DFT results

Crystal & Space group & System & Theory & Remark & Result \\
\hline
AgIrF5 & C2/c & - & r2SCAN & - & mean atoms-in-molecules (AIM) basin volume for Ag 20.0 Å^3; mean atoms-in-molecules (AIM) basin volume for Ir 12.5 Å^3; mean atoms-in-molecules (AIM) basin volume for F 14.1 Å^3 \\
CoNiCu2 & P3m1 & (11-20) surface, 6.2 Å film & PBEsol & - & net magnetization 0.60 Bohr magnetons per atom \\
disilicon dinitride oxide & Cmc2$_{1}$ & missing Si atom neighboring a substitutional F impurity at the O site & HSE06 & the host may rearrange around F_O–v_Si(+1) & M$_{tot}$ (q = +1) 0 μ_B \\
Rb$_{2}$PbZrSe$_{4}$ & P2/m & - & r2SCAN+rVV10 shifted to the HSE06 gap & - & zero-frequency electronic refractive index 2.74; electronic part of the relative permittivity (ε$_{el}$) 7.50; RI at 589 nm 3.43; birefringence in the long-wavelength limit 0.532; birefringence Δn at 589 nm 1.503; direct absorption onset at α = 1 μm⁻¹ 1.82 eV \\
indium monoselenide & R3m & gap: HSE06, wavelength: 2000, height: 310 & MPB, on r2SCAN with the gap of HSE06 & - & minimum center-to-center spacing of two waveguides at a wavelength of 2000 nm 1743 nm \\
BaLa$_{2}$Sc$_{2}$O$_{7}$ & P4$_{2}$/mnm & - & r2SCAN & - & one-dimensional rms displacement of Ba atoms at 298 K 0.085 Å; one-dimensional rms displacement of La atoms at 298 K 0.069 Å; one-dimensional rms displacement of Sc atoms at 298 K 0.063 Å; one-dimensional rms displacement of O atoms at 298 K 0.090 Å \\
Cu$_{2}$CdSnSe$_{2}$S$_{2}$ & C2 & holes & r2SCAN+SOC & The undoped crystal's own electrons and holes change the coefficient by 10 μV/K or more up to 10¹⁹ per cm³ at 300 K, up to 10²⁰ at 600 K and up to 10²⁰ at 900 K, and the second set's often at heavier doping and lower temperature too. Those values, of which some even have their sign reversed, hang on the gap, and on giving electrons and holes the same relaxation time. r2SCAN usually makes a gap too narrow. HSE06 gives these bands a gap of 0.83 eV & maximum power factor per unit relaxation time (PF/τ) at 300 K 16 ×10¹⁰ W/(m K² s); maximum power factor per unit relaxation time (PF/τ) at 600 K 42 ×10¹⁰ W/(m K² s); maximum power factor per unit relaxation time (PF/τ) at 900 K 66 ×10¹⁰ W/(m K² s) \\
AgInTeS & Cc & In on Ag's site & r2SCAN+rVV10 with HSE06 band edges & further charges may be stable & (2+/0) transition level above the valence band 0.93 eV; (2+/0) transition level below the conduction band 0.22 eV \\